Simulation summary

We ran GGA-PBE on L12 ScPt3 [Pm-3m] and found that its net moment is 0.00 μB/formula unit.
We ran r²SCAN on AlTa2O6 [P42/mnm] and found that its net moment is 0.00 μB/formula unit.